Simulation summary

PBE predicts that double perovskite Ba₂NiMoO₆ has a net moment per formula unit of 0.00 μB.
r2SCAN predicts that InThNSe₂ [P2₁/m, #11] has a net moment per formula unit of 0.00 μB.
r2SCAN predicts that Cs₃PaO₄ [Amm2, #38] has a net moment per formula unit of 0.00 μB.
PBE gives Ni6Fe3Se4S4 [R3m] a net moment per formula unit of 0.00 μB.
r2SCAN+rVV10 predicts that TaNF₂ [P4̄2₁m, #113] has a net moment per formula unit of 0.00 μB.
r2SCAN+rVV10 predicts that xilingolite (Pb₃Bi₂S₆) has a net moment per formula unit of 0.00 μB.
PBEsol0 predicts that MgMn₃STe₃ [Amm2, #38] (remark: not the ground state) has a net moment per formula unit of 15.00 μB.
PBEsol gives LiSmTe₂ [R3̄m, #166] (remark: other calculations of this phase find no net moment) a net moment per formula unit of 5.09 μB.
r2SCAN predicts that Zr₃O [R3̄, #148] has a net moment per formula unit of 0.00 μB.
vdW-DF-cx predicts that La₂NI₃ [Cmme, #67] has a net moment per formula unit of 0.00 μB.
PBE predicts that Mn₅FeSn₂ [Amm2, #38] (remark: another spin order may be lower) has a net moment per formula unit of 10.32 μB.
PBE+U gives Rb₂Na₄Fe₂O₅ [P4₂/mnm, #136] a net moment per formula unit of 0.00 μB.
r2SCAN gives BaTiIrO₆ [P312, #149] (remark: the magnetic order is undecided) a net moment per formula unit of 0.00 μB.
r2SCAN gives Cs₂LiFe₃F₁₂ [C2/m, #12] (remark: another spin order may be lower) a net moment per formula unit of 5.00 μB.
r2SCAN predicts that TiIn₂Ge [Cmcm, #63] has a net moment per formula unit of 0.00 μB.
HSE06 predicts that NaGa3N3H [Cmc21] has a net moment per formula unit of 0.00 μB.
MS-PBEl gives Fe5In [P-3m1] (remark: another spin order may be lower) a net moment per formula unit of 12.55 μB.
r2SCAN+U+rVV10 gives LaFeSnO5 [Pc] a net moment per formula unit of 0.00 μB.
r2SCAN predicts that Sr₂Ti₂As₂OF₂ [I4/mmm, #139] has a net moment per formula unit of 0.00 μB.
r2SCAN gives Lu₇Y₈MnO₁₆(O₂)₈ [P1, #1] (remark: the magnetic order is undecided) a net moment per formula unit of 4.00 μB.
r2SCAN gives vanadium(II) sulfide [P1, #1] a net moment per formula unit of 0.00 μB.
LDA gives CdI2-type iron dibromide [P3̄m1, #164] (remark: other calculations of this phase find no net moment) a net moment per formula unit of 4.00 μB.
r2SCAN gives LuRhO3 [Pnma] a net moment per formula unit of 0.00 μB.
TM predicts that RhAg₅ [P4/mmm, #123] (remark: another spin order may be lower) has a net moment per formula unit of 0.67 μB.
r2SCAN predicts that Co₂InSb [P2₁, #4] (remark: another spin order may be lower) has a net moment per formula unit of 2.31 μB.
r2SCAN gives MgHgMoO4 [F-43m] a net moment per formula unit of 0.00 μB.
r2SCAN gives Rb2Na2Se [R-3m] a net moment per formula unit of 0.00 μB.
HSE06 gives CoPd₂ [Cmcm, #63] (remark: another spin order may be lower) a net moment per formula unit of 2.84 μB.
r2SCAN gives Hf3CuAu2Al3 [P-62m] a net moment per formula unit of 0.00 μB.
r2SCAN+rVV10 gives MnP₂S₆ [C2, #5] a net moment per formula unit of 0.00 μB.
r2SCAN predicts that Ba2Be4Al2O9 [P3] has a net moment per formula unit of 0.00 μB.
PBE gives MgFeO₂ [P4/mmm, #123] (remark: another spin order may be lower) a net moment per formula unit of 2.95 μB.